WSe2, doped with 10^20.6 cm⁻³ Nb, grown at 1100 °C with anion share 0.62
functional: VASP (PBEsol)
log10 of the holes per cm³: 20.60
acceptor level: 0.0789 eV
log10 of the solubility per cm³: 21.23
supersaturation: -0.445 eV

diamond (C) containing 10^19 B atoms/cm³ after growth at 1300 °C
functional: our DFT code (r²SCAN)
log10 of the holes per cm³: 17.80
log10 of the solubility per cm³: 19.76
supersaturation: -0.455 eV